Computed values

PdAuGa2 (P4/mmm, tetragonal)
functional: DFT-PBEsol
remark: doubtful
Fermi velocity averaged over the Fermi surface: 9.579 10⁵ m/s

B2 MnPd (Pm-3m, cubic), biaxial ε∥ = -1%, (111) plane
functional: MS1
remark: not the ground state; doubtful
Fermi velocity averaged over the Fermi surface: 5.456 10⁵ m/s

CaIn2Sb (P4/mmm, tetragonal), under 3 GPa pressure
functional: r2SCAN+rVV10+SOC
remark: doubtful
Fermi velocity averaged over the Fermi surface: 8.303 10⁵ m/s